DFT results

Crystal; Symmetry; Method; Net magnetic moment [μB per formula unit]
Nb₅RbO₁₃; P2/c; DFT-r2SCAN; 0.00